{"formula": "Sn₄OF₆", "sg": "P2₁2₁2₁", "xc": "DFT (r2SCAN)", "elastic stiffness constant C11 [GPa]": 26.2, "elastic stiffness constant C12 [GPa]": 10.7, "elastic stiffness constant C13 [GPa]": 7.6, "elastic stiffness constant C22 [GPa]": 21.3, "elastic stiffness constant C23 [GPa]": 4.1, "elastic stiffness constant C33 [GPa]": 27.6}